{"compound": "titanium oxybromide (TiOBr)", "space_group": "Pmmn", "method": "LDA", "volume of the conventional unit cell (6 atoms) [Å³]": 101.4}